DFT results

Crystal & Symmetry & Case & Method & Result \\
\hline
Zn2HgBa & R3m & - & GGA-PBEsol & density of states N(E) averaged over approximately EF ± 0.2 eV 0.747 states/eV per atom; mean Fermi velocity ⟨vF⟩ 4.244 10⁵ m/s; Hill shear modulus 15.67 GPa; E_Hill 41.89 GPa; single-crystal elastic constant C11 78.72 GPa; single-crystal elastic constant C12 32.34 GPa \\
PdRh4Ni & P4/mmm & - & r²SCAN & N(EF) 1.43 per eV per atom \\
Nb15OsN16 & Fmm2 & dilute solid solution of osmium & r²SCAN & dopant solution energy 4.04 eV; enthalpy of solution of the dopant at saturation 4.04 eV; solute misfit volume ΔV 0.4 Å³ \\
Cd2Ge2AsP3 & C2 & - & r²SCAN & stiffness matrix element C11 117 GPa; stiffness matrix element C12 54.7 GPa; stiffness matrix element C13 37.3 GPa; stiffness matrix element C22 106 GPa; stiffness matrix element C23 52.9 GPa; stiffness matrix element C33 123 GPa \\